Simulation summary

Within PET-MAD-S 1.6 (machine-learned potential), V4Pt5Pd (P4/mmm, No. 123) is found to have a unit cell volume of 142.4 Å³ and a number of formula units Z of 1.
Within DFT-PBEsol, PtGaSi (P4/nmm) is found to have a unit cell volume (6 atoms) of 99.47 Å³.